Crystal	Space group	Case	Method	Mean of the two principal surface stresses (tension positive) [N/m]
La-Pt-In compound LaPt2In	P6_3/mmc	(10-10) face, a half layer of In termination above LaPt2	r2SCAN	1.6
La-Pd-In compound LaPdIn2	Cmcm	(010) face, La termination above 2 In	r2SCAN	0.4